Computed values

At the BLYP level, Ta2NbGa2 [P4/mbm] (remark: doubtful: it includes the strain energy of another functional's geometry) shows an enthalpy of formation of -0.1 eV per atom.
According to r2SCAN+rVV10, the NbSe2/1L-MoSSe (S side down) junction has an unrelaxed work of separation W_sep of 0.305 J/m², an interfacial spacing of 3.314 Å, a contact work function of 5.757 eV and a sheet-induced vacuum level shift of -0.927 eV.
At the DFT-HSE06 level, Rb2PbCr2O8 [R-3m] shows a calculated VBM–CBM gap of 3.6 eV.
At the DFT-HSE06 level, CaCuVTe3 [P21/m] shows a calculated minimum direct energy gap of 0.53 eV.
According to HSE06 + spin-orbit coupling, electrons in AgZn2BO4 [I-42m] has a thermoelectric power at 900 K and a carrier density of 1e+18 cm⁻³ of -496 μV/K, a thermoelectric power at 900 K and a carrier density of 1e+19 cm⁻³ of -300 μV/K and a thermoelectric power at 900 K and a carrier density of 1e+20 cm⁻³ of -127 μV/K.
At the DFT-HSE06 level, Se vacancy in Hg2ZnSe3 [Cc] (site 4a at 0.15 0.09 0.39) (remark: further charges may be stable) shows a double donor level (2+/+) above Ev of 0.56 eV, a double donor level (2+/+) below Ec of 0.01 eV, a donor level (+/0) above Ev of 0.57 eV and a donor level (+/0) below Ec of 0.00 eV.
According to DFT-HSE06, C6H6CdN4 [P-1] has a calculated VBM–CBM gap of 5.7 eV.
According to HSE06 + spin-orbit coupling, the GaAs–ZnxMg1−xS (x = 0.3125) heterointerface grown on GaAs(110) (remark: this method failed a lab check: barrier for electrons) has a barrier height for electrons going from GaAs to Zn0.3125Mg0.6875S of 0.312 eV.
According to DFT (LDA), the (11-20) surface of V4C3 [R-3m] (5.8 Å film) (remark: doubtful: it includes the strain energy of another functional's geometry) has a surface energy γ of 3.8 J/m².
At the DFT-r2SCAN level, TiZn2In [P4/mmm] shows an interband contribution to ε2 at 3 eV of 8.7 and an interband contribution to ε2 at 5 eV of 15.
According to HISS+SOC, W2Zr2S7Se [P3m1] (fixed W2Mo2S7Se cell) has a calculated VBM–CBM gap of 0.0 eV.
According to r2SCAN with HSE06 band edges, F on Se's site in Dy3CuGeSe7 [P63] (site 6c at 0.11 0.26 0.45, in the growth that favours it most) has a ΔHf (EF = E_VBM + Eg/2) of 1.67 eV.
According to DFT-r2SCAN, Dy4B4O11F2 [C2/c] has a Vzz at the F nucleus of -2.79 ×10²¹ V/m² and an electric field gradient asymmetry η at the fluorine nucleus of 0.59.
According to r2SCAN+rVV10, K2AgAuTe2 [P-6m2] (at 300 K) has a frequency at which the normalised accumulated lattice thermal conductivity reaches 50% of 29 1/cm and a frequency at which the normalised accumulated lattice thermal conductivity reaches 90% of 75 1/cm.
At the r2SCAN+rVV10 level, amorphous silicon-antimony-tellurium-sulfur (23 at.% Si, 5 at.% Sb, 10 at.% Te and 62 at.% S) (remark: a learned potential made the glass; this method failed its lab check; its conductivities tend to be low) shows an Allen–Feldman (AF) thermal conductivity at T = 300 K of 0.168 W/m-K and a thermal diffusivity at 300 K of 0.137 mm²/s.
According to r2SCAN+rVV10, C8H15FN6O4S [P-1] has a per-atom electron population of the occupied N(2p) states of 4.0, a band center ε_2p − E_VBM of occupied N states of -5.28 eV, a per-atom electron population of the occupied S(3p) states of 2.7, a band center ε_3p − E_VBM of occupied S states of -4.49 eV, a per-atom electron population of the occupied F(2p) states of 5.3 and a band center ε_2p − E_VBM of occupied F states of -6.11 eV.